Simulation summary

| crystal | symmetry | theory | remark | result |
|---|---|---|---|---|
| W3TiV2C6 | P3m1 | optPBE-vdW | - | unit cell volume (12 atoms) 120.9 Å³ |
| W₂Ti | C2/m, No. 12 | EAM (force field) | - | unit cell volume 198.2 Å³; number of atoms in the cell 12; volume per atom 16.52 Å³ |
| Mn3Se4 | Fd-3m | optPBE-vdW | not the ground state | cell volume (56 atoms) 1269 Å³; volume per atom 22.67 Å³ |
| AlGa₃Ni₂La₂ | Amm2, No. 38 | GGA-PBEsol | - | unit cell volume 310.2 Å³; number of formula units Z 2 |
| CdZnCa₈Ba₂ | I4/mmm, No. 139 | GGA-PBEsol | - | conventional cell volume 907.9 Å³; number of atoms in the cell 24; volume per atom 37.83 Å³ |
| AlAgO₂ | I4̄2d, No. 122 | GGA-PBEsol | - | unit cell volume (16 atoms) 200.4 Å³ |
| Sn₂Si₃ | Cm, No. 8 | AM05 | - | unit cell volume 509.4 Å³; number of formula units Z 4 |
| Pt₄S₃Se₂Te₃ | P3m1, No. 156 | SCAN+rVV10 | - | cell volume V 261.2 Å³; number of formula units Z 1; volume per atom 21.77 Å³ |
| paraelectric SbSI | Pnma, No. 62 | r2SCAN-L | - | cell volume (Z = 4) 382.4 Å³ |
| AlSc₃InN₅ | Cm, No. 8 | GGA-PBEsol | - | cell volume (20 atoms) 218.8 Å³ |
| CdTiK₂Si₂ | P4̄m2, No. 115 | r2SCANh | - | conventional cell volume 158.2 Å³; number of formula units Z 1 |
| Ni₂Ti₂GeSi | P2₁/m, No. 11 | DFT-LDA | - | volume of the conventional unit cell 152.6 Å³; number of atoms in the cell 12; volume per atom 12.71 Å³ |
| WZnPb₂O₆ | Cm, No. 8 | r2SCAN+rVV10 | - | conventional cell volume 264.0 Å³; number of formula units Z 2 |
| SnGeO₄ | I4₁md, No. 109 | rigid-ion Morse (force field) | - | unit cell volume 256.5 Å³; number of atoms in the cell 24 |
| HfSSe | P6₃mc, No. 186 | r2SCAN+rVV10 | - | unit cell volume (6 atoms) 143.9 Å³ |
| WMoS4 | C2/m | PBE+D3(BJ) | - | cell volume V 416.1 Å³; number of formula units Z 4 |